compound & symmetry & theory & volume [Å³ per atom] \\
\hline
HfZrTa2O9 & Pm & DFT-r2SCAN & 14.0 \\
Mo2Sb3 & R-3c & DFT-PBEsol & 22.3 \\
PbSnTe2 & Amm2 & r²SCAN+rVV10 & 32.8 \\
BaTmNpO6 & P-31c & DFT-r2SCAN & 17.4 \\
CaB2GeO6 & R-3 & MACE-MPA-0 (machine-learned potential) & 10.3 \\
LuCoIn5 & P4/mmm & AM05 & 21.0 \\
La3CuAl3Ge2 & P-62m & HISS+SOC & 22.6 \\
TiAsH & F-43m & BLYP & 16.6 \\